Calculated properties

Task: estimate the r2SCAN result for NaLiB2O4 [#146].
Answer: unit-cell volume (hexagonal axes, 72 atoms) 709.2 Å³